CaO₇Ta₂Tl₂ in C2/m, #12 by r²SCAN+rVV10 → density of states effective mass for electrons 1.1 m_e, conduction band effective density of states Nc at 300 K 3e+19 per cm³, energy separation to the next conduction band 0.13 eV, hole effective mass mh* 1.2 m_e, hole DOS effective mass 2.1 m_e, valence-band effective DOS at 300 K 7.9e+19 per cm³
Ge₂MgSrZn₂ in P3̄m1, #164 by hybrid DFT (HSE06) → enthalpy of formation -0.35 eV per atom
Ag₄Br in Cmcm, #63 by rev-vdW-DF2 → theoretical density 8.17 g/cm3, energy relative to competing phases 43 meV/atom, Fermi-level density of states 0.21 per eV per atom
CaLaNi₄Sn₂ in P6̄m2, #187 by DFT (r2SCAN) → optical absorption per unit volume of a small spherical particle in water between 400 and 700 nm 25 μm²/μm³, optical absorption per unit volume of a small spherical particle in water between 700 and 1350 nm 8.2 μm²/μm³
La2H4Po in R-3m by DFT (r2SCAN) → in-plane electron effective mass m*ab 1.2 m_e, c-axis electron effective mass 0.94 m_e
ScGe₂ (scandium digermanide) in Cmcm, #63, (131) facet by DFT (r2SCAN) → work function 4.05 eV
Ba2AuGa3Sn4 in P-4m2 by DFT (r2SCAN) → ε′(633 nm) -2.9, dielectric loss factor ε″ at 633 nm wavelength 26
Y3Sc3RhSi2 in Amm2 by DFT (r2SCAN) → C11 124 GPa, C12 61.7 GPa, C13 60.0 GPa, C22 139 GPa, C23 47.0 GPa, C33 141 GPa
TaRu contact on diamond(110) by r²SCAN with HSE06 band edges (remark: this method failed its lab check) → n-type barrier height 4.37 eV, p-type barrier height 0.92 eV
GdFeO3-type lanthanum titanium trioxide by DFT (r2SCAN) → enthalpy of formation -3.52 eV per atom
Cs2SrHg2I6 in C2/m by r²SCAN+rVV10 → average Bader volume per Cs atom 41.8 Å^3, average Bader volume per Sr atom 21.3 Å^3, average Bader volume per Hg atom 29.6 Å^3, average Bader volume per I atom 55.3 Å^3
Ag₂PRbS₃Se in Cm, #8 by DFT (r2SCAN) → Vzz(Rb) 0.58 ×10²¹ V/m², EFG asymmetry (Rb) 0.99, magnitude of the Rb quadrupole coupling constant 1.87 MHz, highest ν_NQR(Rb) 1.08 MHz, Vzz(Ag) 7.57 ×10²¹ V/m², EFG asymmetry (Ag) 0.22